Computed values

With r2SCAN+rVV10, we obtain for cubic ZnNi<sub>3</sub> in Pm-3m a cell volume V (4 atoms) of 43.84 Å³ and a volume per atom of 10.96 Å³.
Calculations on tetragonal ZnPd<sub>3</sub>Ag<sub>2</sub> in P4/mmm with PBEsol yield a cell volume V of 89.59 Å³, a number of formula units Z of 1 and a volume per atom of 14.93 Å³.
With PBE, we obtain for double perovskite IrCaBa<sub>2</sub>O<sub>6</sub> (remark: not the ground state) a cell volume V of 603.1 Å³ and a number of atoms in the cell of 40.
With rMS-RPBEl, we obtain for rhombohedral SrLi<sub>2</sub>In<sub>2</sub>P<sub>2</sub> in R-3m a cell volume V (hexagonal axes) of 467.6 Å³, a number of formula units Z of 3 and a volume per atom of 22.27 Å³.
Calculations on trigonal Zn<sub>4</sub>Mg<sub>2</sub>SSe<sub>5</sub> in P3m1 with PET-OMAD-S (machine-learned potential) yield a cell volume V of 276.0 Å³ and a number of atoms in the cell of 12.
With PET-OMAD-S+D3(BJ) (machine-learned potential), we obtain for BeZn3Te4 in I-42m a cell volume V (Z = 2) of 406.8 Å³.
Calculations on Mn2MoO6 in P42/mnm with PBE+U yield a cell volume V of 201.4 Å³ and a number of atoms in the cell of 18.
Calculations on 6H-Ru<sub>2</sub>GdBa<sub>3</sub>O<sub>9</sub> with r²SCAN yield a cell volume V of 444.9 Å³ and a number of formula units Z of 2.
With PET-MAD-S 1.6 (machine-learned potential), we obtain for orthorhombic Sn<sub>2</sub>CdPbSe<sub>4</sub> in Fmmm a cell volume V of 856.9 Å³ and a number of atoms in the cell of 32.
Calculations on trigonal InSnRbBr<sub>6</sub> in P312 with WC yield a cell volume V (Z = 1) of 353.2 Å³.
Calculations on rhombohedral La<sub>2</sub>AsSe in R-3m with OFR2 yield a cell volume V (hexagonal axes) of 337.5 Å³ and a number of formula units Z of 3.
With SevenNet-l3i5+D3(BJ) (machine-learned potential), we obtain for trigonal Hg<sub>3</sub>SiS<sub>2</sub>F<sub>6</sub> in P-3m1 a cell volume V (Z = 1) of 212.7 Å³ and a volume per atom of 17.73 Å³.
With r2SCAN+rVV10, we obtain for rhombohedral In<sub>4</sub>AgSbSe<sub>8</sub> in R3m a cell volume V (hexagonal axes, Z = 3) of 1125 Å³.
With r2SCAN+rVV10, we obtain for LiCl2F8 in C2/c a cell volume V (44 atoms) of 573.3 Å³.
Calculations on rhombohedral FeMo in R-3m with PBE (remark: not the ground state) yield a cell volume V (hexagonal axes) of 81.88 Å³ and a number of formula units Z of 3.
Calculations on hexagonal VTi<sub>2</sub>B<sub>6</sub> in P6/mmm with PBEsol yield a cell volume V of 73.12 Å³ and a number of atoms in the cell of 9.
With r2SCAN+U, we obtain for trigonal CrPbAsO<sub>6</sub> in P312 a cell volume V (9 atoms) of 112.0 Å³.
Calculations on calcite-type manganese carbonate with SevenNet-0 (machine-learned potential) (remark: not the ground state) yield a cell volume V (hexagonal axes) of 322.6 Å³ and a number of formula units Z of 6.
Calculations on hexagonal ReSc<sub>6</sub>As<sub>2</sub> in P-62m with r²SCAN yield a cell volume V of 183.9 Å³ and a number of atoms in the cell of 9.
Calculations on L12 Rh<sub>3</sub>Zr with r²SCAN yield a cell volume V (Z = 1) of 60.68 Å³.
With r2SCAN+D4, we obtain for tetragonal GaAu<sub>3</sub>Te<sub>4</sub> in I-42m a cell volume V of 473.3 Å³ and a number of formula units Z of 2.
With PET-OMat-S (machine-learned potential), we obtain for SmPdGe in Cmcm a cell volume V of 252.4 Å³ and a number of atoms in the cell of 12.
Calculations on Zn2SSe in R3m with PBE yield a cell volume V (hexagonal axes) of 262.3 Å³ and a number of formula units Z of 3.
With HSE06, we obtain for cubic SnPtMgLi in F-43m a cell volume V of 266.1 Å³ and a number of formula units Z of 4.